compound & symmetry & functional & result \\
\hline
Sr2SeF2 & I4/mmm & r2SCAN+SOC & unit cell volume 206.1 Å³; number of formula units Z 2 \\
VGe2 (vanadium germanide) & P6222, no. 180 & r2SCAN & unit cell volume 129.7 Å³; number of atoms in the cell 9 \\
PtAg3 & Pm-3m & HSE06 & unit cell volume (4 atoms) 67.41 Å³ \\
Li2S3SeTa2 & P3m1, no. 156 & MACE-MPA-0 (machine-learned potential) & unit cell volume 132.1 Å³; number of formula units Z 1 \\
Y3O (yttrium oxide) & P6322, no. 182 & SevenNet-0 (machine-learned potential) & unit cell volume 184.0 Å³; number of formula units Z 2 \\
ordered GaTe0.5Se0.5 & R3m, no. 160 & PET-OMat-S+D3(BJ) (machine-learned potential) & unit cell volume (hexagonal axes, 12 atoms) 325.8 Å³; volume per atom 27.15 Å³ \\
ordered Mg0.5Zn0.5O & R-3m, no. 166 & PBE & unit cell volume (hexagonal axes, 12 atoms) 119.3 Å³; volume per atom 9.945 Å³ \\
Tl3PbCl5 (thallium lead chloride) & P41, no. 76 & r2SCAN+rVV10 & unit cell volume 1027 Å³; number of atoms in the cell 36 \\
tetragonal scheelite BiO4V & - & PET-OMat-S (machine-learned potential) & unit cell volume 315.8 Å³; number of atoms in the cell 24 \\
Ni5Pt7 & Pmm2 & r2SCAN & unit cell volume (12 atoms) 164.2 Å³; volume per atom 13.68 Å³ \\
Al5As2P2Sb & R3m, no. 160 & PBEsol & unit cell volume (hexagonal axes) 689.9 Å³; number of atoms in the cell 30; volume per atom 23.00 Å³ \\
HfSe2 (hafnium selenide) & P63/mmc, no. 194 & rev-vdW-DF2 & unit cell volume (Z = 2) 149.0 Å³; volume per atom 24.83 Å³ \\
ordered ZnTe0.5S0.5 & Cm, no. 8 & Stillinger-Weber (force field) & unit cell volume (16 atoms) 387.8 Å³ \\
Pb6CdTe7 & I4/mmm & r2SCAN-L & unit cell volume (Z = 2) 959.4 Å³; volume per atom 34.27 Å³ \\
LiAl(CO3)2·10H2O & P-1, no. 2 & r2SCAN+rVV10 & unit cell volume (40 atoms) 306.0 Å³ \\
Na3Li4VO6 & R3 & PBE+U & unit cell volume (hexagonal axes) 476.7 Å³; number of atoms in the cell 42 \\